Computed values

When Ir₃Si₅ (space group P2₁/c) is calculated with DFT (r2SCAN), the slope of E_g versus pressure is 15.1 meV/GPa, the calculated V(dE_g/dV) is -3.06 eV, the calculated dE_g^dir/d ln V is -3.01 eV and the bulk modulus (K) is 202 GPa.
We ran r2SCAN+rVV10 with HSE06 band edges on R-3c IrF3(10-14) on F-43m AlAs(110) and found that its VBO (IrF₃ − AlAs) is -0.07 eV and its CBO (IrF₃ − AlAs) is 1.18 eV.
When V₂AlN (112̄0) (space group R3̄m) (t_film = 4.3 Å) is calculated with DFT (PBEsol), the work function is 3.94 eV.
We ran DFT (r2SCAN) on YCuSnSeS₂ (space group Cmcm) and found that its m_e* is 0.57 m_e.
When ZnGeO₃ (zinc metagermanate) (space group P3₁12) is calculated with hybrid DFT (HSE06), the electron complexity factor (HSE06) is 1, the smallest principal electron effective mass (HSE06) is 0.28 m_e, the HSE06 conduction-band effective mass in the heavy-mass direction is 0.29 m_e, the minimum vertical separation between the two lowest conduction bands near the CBM (HSE06) is 1.12 eV, the assured N_v*K* for electrons (HSE06) is 1 and the assured electron density-of-states effective mass (HSE06) is 0.28 m_e.
When Y₃ZnIn₂ (space group P4/mmm) is calculated with DFT (r2SCAN), the R at λ = 450 nm is 60 %, the R at λ = 550 nm is 57 %, the R at λ = 633 nm is 59 % and the R at λ = 650 nm is 58 %.
We ran r2SCAN+rVV10 on Li2SnBr4 (space group C2/m) and found that its valence-band separation E_v1 − E_v2 is 1.24 eV.
We ran DD-r2SCANH on Na₂LiRhCl₆ (space group R3) (-0.8% axial strain in the [0001] direction) and found that its calculated minimum direct band gap is 5.630 eV.